| Formula | Space group | Functional | Remark | Result |
|---|---|---|---|---|
| Al2Si2O5(OH)4 | P1 | r2SCAN and r2SCAN+rVV10 | signs depend on the cell's orientation | electrooptic constant r41 0.05 pm/V; electrooptic constant r23 -0.03 pm/V; electrooptic constant r42 -0.02 pm/V; electrooptic constant r11 0.02 pm/V; electrooptic constant r22 0.00 pm/V; electrooptic constant r51 0.00 pm/V |
| Ga2CaSb2O7 | R32 | r²SCAN | signs depend on the cell's orientation | electrooptic constant r11 3.20 pm/V; electrooptic constant r41 0.75 pm/V |
| K3Nb(O2)4 | I-42m | r²SCAN | signs depend on the cell's orientation | electrooptic constant r63 3.13 pm/V; electrooptic constant r41 0.16 pm/V |
| GaLaSe2 | Cm | r2SCAN and r2SCAN+rVV10 | signs depend on the cell's orientation | electrooptic constant r33 5.78 pm/V; electrooptic constant r23 -2.06 pm/V; electrooptic constant r13 -1.95 pm/V; electrooptic constant r21 -1.29 pm/V; electrooptic constant r11 -0.92 pm/V; electrooptic constant r31 -0.66 pm/V |
| Bi6Ca4O13 | Amm2 | r²SCAN | signs depend on the cell's orientation | electrooptic constant r51 -5.80 pm/V; electrooptic constant r23 -1.16 pm/V; electrooptic constant r33 -1.09 pm/V; electrooptic constant r42 0.88 pm/V; electrooptic constant r13 -0.21 pm/V |
| Ti3MgLa2Ca2O12 | P1 | r²SCAN | signs depend on the cell's orientation | electrooptic constant r41 -3.12 pm/V; electrooptic constant r21 2.92 pm/V; electrooptic constant r53 2.83 pm/V; electrooptic constant r33 2.38 pm/V; electrooptic constant r23 2.15 pm/V; electrooptic constant r32 -1.88 pm/V |
| Al3LaCaO7 | P2_1 | r²SCAN | signs depend on the cell's orientation | electrooptic constant r61 0.10 pm/V; electrooptic constant r22 0.04 pm/V |